Calculated properties

hexagonal Sc4GaGeC2 (#187) by DFT (r2SCAN) → cell volume V 135.7 Å³, number of formula units Z 1, volume per atom 16.96 Å³
rhombohedral Sr2AgO2Br (#166) by DFT (PBEsol) → cell volume V (hexagonal axes) 408.1 Å³, number of atoms in the cell 18
reidite (ZrSiO4) (I41/a) by DFT (PBEsol) → cell volume V 235.0 Å³, number of formula units Z 4, volume per atom 9.791 Å³
alpha-quartz SiO2 by DFT (PBEsol) → cell volume V 116.1 Å³, number of atoms in the cell 9
GeSb2Te4 (R3m) by DFT (LDA) → cell volume V (hexagonal axes, Z = 3) 627.6 Å³, volume per atom 29.89 Å³
triclinic Mg3ZnSi4N8 (#1) by MACE-MPA-0 (machine-learned potential) → cell volume V 172.9 Å³, number of formula units Z 1
monoclinic Ga6P5As (#8) by GFN1-xTB (tight binding) → cell volume V (Z = 2) 545.5 Å³
tetragonal SrO2 (#139) by r²SCANh → cell volume V 82.92 Å³, number of atoms in the cell 6, volume per atom 13.82 Å³
Cr2SiO4 (Fddd) by hybrid DFT (HSE06) → cell volume V (Z = 8) 623.8 Å³
trigonal SrCaCu2As2 (#164) by DFT (PBEsol) → cell volume V 122.6 Å³, number of formula units Z 1
CdSnN2 (R3m) by DFT (PBE) → cell volume V (hexagonal axes) 199.9 Å³, number of formula units Z 3
trigonal In2TeO6 (#149) by hybrid DFT (HSE06) → cell volume V 110.7 Å³, number of formula units Z 1, volume per atom 12.30 Å³
trigonal ZrSn2Se4Te2 (#156) by rVV10 → cell volume V (Z = 1) 258.7 Å³
cubic NaPd3H (#221) by DFT (PBE) → cell volume V 67.70 Å³, number of atoms in the cell 5
hexagonal Ir4GeSi (#187) by PET-OMat-S (machine-learned potential) → cell volume V 86.18 Å³, number of formula units Z 1
cubic Fe6Sn23 (#225) by DFT (r2SCAN) → cell volume V 2673 Å³, number of formula units Z 4